Formula  Symmetry  Theory  Result
bcc Fe  -  DFT (PBEsol)  λep (minority spin) 0.23; transport EPC parameter in the minority spin channel 0.24
CoPt3  Pm-3m  DFT (PBEsol)  λep (minority spin) 0.40; transport EPC parameter in the minority spin channel 0.47
Ta3W  Immm  r2SCAN meta-GGA  λep 0.53; relative contribution of the three lowest phonon branches to λ 36 %; superconducting Tc 1.5 K; anisotropic superconducting transition temperature 1.7 K; McMillan Tc 1.7 K; Tc (Allen-Dynes) 1.7 K
CaScPt2  P4/mmm  r2SCAN meta-GGA  λep 0.23; relative contribution of the three lowest phonon branches to λ 45 %; superconducting Tc 0.00 K; anisotropic superconducting transition temperature 0.00 K; renormalized Sommerfeld coefficient γ0(1 + λep) 5.1 mJ/(K² mol of formula units); total DOS at the Fermi level (both spins) 0.44 per eV per atom
Pd6ScO8  Fm-3m  r2SCAN meta-GGA  λep 0.13; relative contribution of the three lowest phonon branches to λ 50 %; superconducting Tc 0.00 K; anisotropic superconducting transition temperature 0.00 K; renormalized Sommerfeld coefficient γ0(1 + λep) 23 mJ/(K² mol of formula units); total DOS at the Fermi level (both spins) 0.56 per eV per atom
ZrRu4Al3  P4/mmm  r2SCAN meta-GGA  λep 0.34; relative contribution of the three lowest phonon branches to λ 29 %; superconducting Tc 0.00 K; anisotropic superconducting transition temperature 0.12 K; renormalized Sommerfeld coefficient γ0(1 + λep) 19 mJ/(K² mol of formula units); total DOS at the Fermi level (both spins) 0.76 per eV per atom
SmAuAl  Pnma  r2SCAN meta-GGA  λep 0.52; relative contribution of the three lowest phonon branches to λ 21 %; Tc (superconducting, no 4f moments) 1.0 K; Tc (anisotropic gap, no 4f moments) 1.1 K; McMillan Tc neglecting 4f magnetic moments 1.2 K; critical temperature Tc from the Allen–Dynes formula with the 4f electrons treated as nonmagnetic 1.2 K